Calculated properties

| Formula | Symmetry | Functional | Result |
|---|---|---|---|
| rhombohedral Ag2 I6 Tc1 | R-3, rhombohedral | HSE06+D3 | conventional cell volume (hexagonal axes, 27 atoms) 848.1 Å³ |
| GaTeCl | P21/m | r2SCAN+D3(BJ)-ATM+SOC | conventional cell volume 181.7 Å³; number of formula units Z 2 |
| tetragonal Li3 Mo1 O4 | I-42m, tetragonal | r2SCAN meta-GGA | conventional cell volume 576.0 Å³; number of atoms in the cell 64 |
| orthorhombic F5 O1 Os1 | Pna21, orthorhombic | r2SCAN+rVV10 | conventional cell volume (Z = 4) 364.3 Å³ |
| trigonal Bi1 Ra1 Tl1 | P3m1, trigonal | r2SCAN+rVV10 | conventional cell volume (Z = 1) 119.4 Å³ |
| L11 NiCu | R-3m, rhombohedral | DFT (PBE) | conventional cell volume (hexagonal axes, Z = 3) 68.19 Å³ |
| VSn | Cmmm | HSEsol | conventional cell volume 227.2 Å³; number of atoms in the cell 12 |
| BaSr2O3 | Immm | r2SCAN meta-GGA | conventional cell volume 222.5 Å³; number of formula units Z 2 |